orthorhombic Sc<sub>2</sub>AgGa<sub>3</sub> (Pmm2) by r²SCAN → unit-cell volume 108.0 Å³, number of atoms in the cell 6
cubic Cu<sub>3</sub>MnTe<sub>4</sub> (P-43m) by r2SCAN+rVV10 → unit-cell volume 190.4 Å³, number of formula units Z 1
PbHg2ZnTe4 (P3m1) by LDA → volume of the unit cell (Z = 1) 273.2 Å³
trigonal ScGe<sub>2</sub>SbSe<sub>5</sub> (P3m1) by LDA → cell volume V 203.0 Å³, number of formula units Z 1
rhombohedral ordered PbS<sub>0.5</sub>Te<sub>0.5</sub> (R-3m) by GGA-PBE → cell volume (hexagonal axes) 376.6 Å³, number of atoms in the cell 12
Pd6In2BiSb (P-6m2) by GGA-PBEsol → cell volume V 189.4 Å³, number of atoms in the cell 10
Sc5GeSe2S3 (C2/m) by HSE12s → volume of the conventional unit cell 453.3 Å³, number of atoms in the cell 22
trigonal BaI<sub>2</sub> (P-3m1) by r2SCAN+D3(BJ) → volume of the conventional unit cell (Z = 1) 155.5 Å³